Ba2MnPdO6 in R-3m by r2SCAN+U -> average Ba Bader charge 1.62 e, average Mn Bader charge 1.97 e, average Pd Bader charge 1.43 e, average O Bader charge -1.11 e